## BaHg (space group Pm-3m, No. 221)
r²SCAN results
barium 5p occupation number per atom: 6.0
Ba 5p-band center vs. EF (occupied states): -14.30 eV
mercury 5d occupation number per atom: 10
Hg 5d-band center vs. EF (occupied states): -7.47 eV